First-principles data

According to r2SCAN+rVV10, Co₄AlSi₃ in Im3̄m has a volume of 10.6 Å³ per atom.
According to r2SCAN+U, AgNiAuF₆ in P3̄1c has a field gradient Vzz (Ag) of -1.17 ×10²¹ V/m², a field gradient's asymmetry (Ag) of 0.00 and a field gradient's asymmetry (Ni) of 0.00.
According to r2SCAN+U, Zn₂Mn₃O₈ in P6₃mc (300 K) has a lattice thermal conductivity (a) of 16 W/(m K), a lattice thermal conductivity (b) of 16 W/(m K) and a lattice thermal conductivity (c) of 8.8 W/(m K).
According to HSE06, Ag₂AlTi₂S₆ in C2/m has a sizes of the largest moments within atomic spheres (Ti) of 0.41 μB.